Task: estimate the r2SCAN result for FeIr2Al8 (Immm).
Answer: conventional cell volume 322.3 Å³ and number of formula units Z 2